Simulation summary

cubic CoSe2 was studied in revTPSS, where its unit-cell volume equals 193.7 Å³ and its number of atoms in the cell equals 12.
Within HSE06, monoclinic NiPt7Ge4 [C2/m] is found to have a cell volume V of 358.4 Å³ and a number of formula units Z of 2.
tetragonal FeTe [P4/nmm] was studied in rev-vdW-DF2, where its volume of the conventional unit cell equals 84.52 Å³ and its number of formula units Z equals 2.
Sr5Cr3Ru3O17 [Cm] was studied in r2SCAN, where its unit cell volume (Z = 2) equals 695.0 Å³.
Within PET-OMat-S (machine-learned potential), chalcopyrite InAgTe2 is found to have a conventional cell volume (Z = 4) of 561.3 Å³.
orthorhombic Sn2VTiO8 [Immm] was studied in PET-OMat-S (machine-learned potential), where its cell volume (Z = 2) equals 277.4 Å³.
tetragonal InAuRb2I6 [P4/mmm] was studied in PBE, where its unit-cell volume (10 atoms) equals 426.4 Å³.
Within LDA, orthorhombic AlB5N6 [Amm2] is found to have a conventional cell volume (24 atoms) of 229.7 Å³ and a volume per atom of 9.571 Å³.
Tl3AsS3 [R3m] was studied in PBEsol, where its volume of the unit cell (hexagonal axes, 21 atoms) equals 539.0 Å³.
NbMoReS6 [Cm] was studied in r2SCAN+D3(BJ), where its conventional cell volume (Z = 2) equals 326.0 Å³.
rhombohedral InAu3Mg4 [R-3m] was studied in r2SCAN, where its volume of the unit cell (hexagonal axes) equals 444.7 Å³ and its number of atoms in the cell equals 24.
Within MACE-MPA-0 (machine-learned potential), monoclinic Sn3MoS6Se2 [C2/m] is found to have a unit-cell volume of 583.4 Å³, a number of formula units Z of 2 and a volume per atom of 24.31 Å³.